Computed values

orthorhombic S7 Sr3 U1 [Imm2] was studied in r2SCAN+rVV10, where its unit cell volume equals 546.7 Å³, its number of atoms in the cell equals 22 and its volume per atom equals 24.85 Å³.
Within optPBE-vdW, ScSCl [Pmmn] is found to have a cell volume V (Z = 2) of 142.3 Å³.
Within PBE, monoclinic Co2 Mg1 S2 Sn2 [C2/m] is found to have a volume of the unit cell (Z = 2) of 247.7 Å³.
Ga4Se3S [Cm] was studied in LDA, where its conventional cell volume (16 atoms) equals 366.7 Å³.
monoclinic Nb2 O8 Si1 Sr1 [C2/m] was studied in r²SCAN, where its volume of the conventional unit cell equals 344.0 Å³ and its number of atoms in the cell equals 24.
Within r²SCAN, monoclinic Ba1 Ga2 La2 O8 Pb1 [P21] is found to have a cell volume V (28 atoms) of 430.6 Å³.
tetragonal Ag2 Cu4 Ni1 [I4mm] was studied in PBEsol, where its volume of the conventional unit cell equals 177.9 Å³, its number of formula units Z equals 2 and its volume per atom equals 12.71 Å³.
Within PET-OMat-S (machine-learned potential), trigonal C2 Si1 Zr1 [P3m1] is found to have a conventional cell volume (Z = 3) of 161.6 Å³.
Within BLYP, tetragonal As2 Zn3 [P42/nmc] is found to have a unit cell volume (Z = 8) of 923.2 Å³.
ZrNbMoCu [F-43m] was studied in optB88-vdW, where its cell volume V (16 atoms) equals 274.0 Å³.
Within r2SCAN+rVV10, tetragonal Bi2 Rb1 Rh2 [I4/mmm] is found to have a volume of the conventional unit cell of 269.9 Å³ and a number of atoms in the cell of 10.
tetragonal Fe1 P1 Ta4 [I422] was studied in r²SCAN, where its cell volume V equals 187.1 Å³ and its number of formula units Z equals 2.
Within r²SCAN, hexagonal Au17 C18 Os1 Zr36 [P-6m2] is found to have a volume of the conventional unit cell (Z = 1) of 1218 Å³.
Within PBE, cubic F3 Li1 Mg1 [Pm-3m] is found to have a unit cell volume of 47.95 Å³ and a number of formula units Z of 1.
triclinic Nb1 Pt1 S2 Se1 Te1 [P1] was studied in r2SCAN+D3(BJ), where its cell volume (12 atoms) equals 261.8 Å³.
Within r²SCAN, tetragonal Ac2 Ca1 P2 [P4/nmm] is found to have a unit cell volume of 685.0 Å³ and a number of atoms in the cell of 20.